DFT results

CuPSr (P6_3/mmc) / r²SCAN / energy of formation: -0.96 eV per atom
KPaPd2Sb2 (P-3m1) / r2SCAN+rVV10 / electrons per atom (filled shells, K 3p): 6.0 / band centre from the valence band top (filled shells, K 3p): -14.41 eV / electrons per atom (filled shells, Pa 6d): 3.0 / electrons per atom (filled shells, Pa 5f): 1.6 / band centre from the valence band top (filled shells, Pa 5f): -1.23 eV / electrons per atom (filled shells, Pd 4d): 9.2
Mg3MnNi3O8 (R-3m) / r2SCAN+U / mean electron mass: 2.40 electron masses
Ba3CaN6Re2 (P-3m1) / HSE / computed band gap: 2.46 eV
AlFeH6Na (P312), V_{Na}⁰, cell size N_atoms = 72 / r²SCAN / net spin moment of the cell: 1 μB / largest spin moment on one atom: 0.145 μB
KLaFeAmO6 (F-43m) / r2SCAN+U / site moments (Fe): 3.85 μB / site moments (Am): 4.11 μB
In4Rh5Sn (P4/mmm) / r²SCAN / states at Fermi level with spin-orbit coupling: 0.39 per eV per atom
S3SiTl (P-31m) / rVV10 / lowest optical phonon at the zone centre (negative if imaginary): 22.65 cm⁻¹
scheelite hafnium germanate, conduction-band electrons / r2SCAN + SOC / Seebeck coefficient at 600 K (doping 1e+18 per cm³): -706 μV/K / Seebeck coefficient at 600 K (doping 1e+19 per cm³): -507 μV/K / Seebeck coefficient at 600 K (doping 1e+20 per cm³): -311 μV/K / Seebeck coefficient at 600 K (doping 1e+21 per cm³): -133 μV/K
La3Ni2Cu2Si4 (Immm) / r²SCAN / elastic constant (C11): 195 GPa / elastic constant (C12): 55.8 GPa / elastic constant (C13): 65.1 GPa / elastic constant (C22): 165 GPa / elastic constant (C23): 72.7 GPa / elastic constant (C33): 182 GPa
SrGeOSe2 (P212121), at 300 K / r²SCAN / frequency below which heat is carried in 100 nm grains (50%): 44 cm-1 / frequency below which heat is carried in 100 nm grains (90%): 228 cm-1
AsBr8Co2Cs (R-3) / r2SCAN+U+rVV10 / volume: 30.4 Å³ per atom
MnFeIr4Co2 (Pmmm), 2 + 2 superlattice / HSE (remark: not the ground state; doubtful: it includes the strain energy of another functional's geometry) / energy of formation: -0.02 eV per atom
LuFe2O4 (R-3m) / BLYP / lattice constant a: 3.452 Å / lattice constant c: 25.799 Å [experiment: a = 3.433 Å ((1,1)-type)]
langasite-type Ba3Ga2Ge4O14 / r²SCAN / mean on site force constant (Ba): 111 N/m / mean on site force constant (Ga): 384 N/m / mean on site force constant (Ge): 506 N/m / mean on site force constant (O): 245 N/m
C10H12N4O5 (P-1) / r2SCAN+rVV10 / electrons per atom (filled shells, N 2p): 3.6 / band centre from the valence band top (filled shells, N 2p): -6.07 eV
Ni2SbSnTi2 (I-42d), evaluated at temperature T = 300 K / r²SCAN (remark: metallic, and in good metals electrons carry most of the heat; the lattice part leaves out scattering by electrons, so may be too high) / lattice thermal conductivity (a): 12 W/(m K) / lattice thermal conductivity (b): 12 W/(m K) / lattice thermal conductivity (c): 12 W/(m K)
Ba6Mg11F34 (P-1) / HSE / computed band gap: 9.04 eV
Ba3MgSe4 (Pm-3m) / GGA-PBEsol / mean electron mass: 0.09 electron masses
Ca2Ga3Pt4Si (P-4m2) / r²SCAN / unscreened plasma energy of free electrons: 4.01 eV / least unscreened plasma energy over polarisations: 2.88 eV / lowest plasmon: 13.76 eV / plasmonic quality −ε1/ε2 at 633 nm: 0.70 / sunlight absorbed by an opaque piece: 33 % / daylight through a 10 nm film: 30 %
Rb2CN2 (C2/m) / GGA-PBEsol / lowest optical phonon at the zone centre (negative if imaginary): 55.44 cm⁻¹ / mean electronic relative permittivity: 2.890 / long-wavelength refractive index (mean over directions): 1.700
Cs2AlP3O10 (P21/c), at 600 K / r²SCAN / cubic forces at classical thermal displacements percent of harmonic: 19 / four phonon percent of heat carrying phonons scattering: 32 / tunnelling percent of conductivity: 74
Ru8W (I4/mmm) / r²SCAN / energy of formation: 0.10 eV per atom
GaMnPtTi (F-43m) / r²SCAN / mean Bader basin volume (Ti): 9.9 Å³ / mean Bader basin volume (Mn): 12.9 Å³ / mean Bader basin volume (Pt): 22.3 Å³ / mean Bader basin volume (Ga): 13.7 Å³
alpha-aluminum(III) oxide (R-3c), nearest-neighbor Mg_{Al}–Cl_{O} pair / r²SCAN (remark: Cl_O–Mg_Al(-2) has rearranged away from the named sites; the host may rearrange around Cl_O–Mg_Al(-2); at or just beyond a band edge in HSE06) / transition level above valence band (0/-2): 7.51 eV
Fr3LuO8P2 (P-3m1), Ca_{Lu}, at the chemical potential limit most favorable to the defect / r2SCAN with HSE06 band edges (remark: further charges may be stable) / formation energy with Fermi level in mid gap: -0.56 eV
benitoite-type KMgO9P3 / r²SCAN / mean Bader basin volume (K): 20.2 Å³ / mean Bader basin volume (Mg): 4.7 Å³ / mean Bader basin volume (P): 2.9 Å³ / mean Bader basin volume (O): 16.5 Å³
BeCdSeTe (Pmm2) / LDA (remark: without LO-TO splitting) / top optical phonon: 470 cm⁻¹
S2SnZn, 2D sheet, parallel bilayer, S-on-S stacking / rVV10 / density of states within about 0.2 eV of the Fermi level: 0.347 states/eV per atom / binding energy of the two layers: 0.450 J/m²
AgNaPRb (P2_1/m) / r2SCAN+rVV10 / hole mass (along b): 0.81 m_e / hole mass (at 5° from a): 1.4 m_e / hole mass (at 5° from the normal to the ab plane): 5.2 m_e
Mg2CoBr6 (P-31m) / r2SCAN+U+rVV10 / energy above hull: 3 meV/atom / density: 4.18 g/cm³
potassium lithium yttrium fluoride (P2_1/c), V_{F}, 4e site (0.04, 0.51, 0.82) / r2SCAN with HSE06 band edges / emission width at 300 K (hole capture at charge 0): 0.78 eV